{"formula": "CaMnSn", "sg": "P4/nmm", "case": "in the CaRhSn lattice", "xc": "GGA-PBEsol", "lowest optical phonon at the zone centre (negative if imaginary) [cm⁻¹]": 65.12}
{"formula": "BaPt2Sb2", "sg": "I4/mmm", "xc": "MACE-MPA-0 (machine-learned potential)", "lowest optical phonon at the zone centre (negative if imaginary) [cm⁻¹]": -71.93}
{"formula": "Cs3KIn2Cl6", "sg": "C2/m", "xc": "r2SCAN+rVV10", "mean electron effective mass [electron masses]": 0.71}
{"formula": "CaLaZn4", "sg": "Imm2", "xc": "r²SCAN", "width of hyperbolic range [eV]": 0.00, "mean interband ε2 from 800 to 2500 nm": 44}
{"formula": "RuAl(110) coating on LaScO3(010) (orthorhombic perovskite type)", "xc": "r2SCAN+rVV10", "spacing [Å]": 1.52}
{"formula": "YMn6Ge6", "sg": "P6/mmm", "case": "(10-11) surface, 11.6 Å film", "xc": "DFT-LDA", "work function [eV]": 4.34}
{"formula": "LaCoNi2", "sg": "R3m", "xc": "r²SCAN", "electrons per atom (filled shells, La 5d)": 2.3, "band centre from the Fermi level (filled shells, La 5d) [eV]": -2.52, "electrons per atom (filled shells, La 4f)": 0.2, "band centre from the Fermi level (filled shells, La 4f) [eV]": -1.87, "electrons per atom (filled shells, Co 3d)": 7.7, "band centre from the Fermi level (filled shells, Co 3d) [eV]": -2.67}
{"formula": "Y2Co3AlGe4", "sg": "P-4m2", "case": "In substituting for Al, 1 in 4", "xc": "r²SCAN", "remark": "doubtful: the cells may be in different spin or electronic states, so their differences needn't come from the stated change", "lattice constant a [Å]": 4.052, "lattice constant c [Å]": 10.11, "change in volume per atom [%]": 1.898}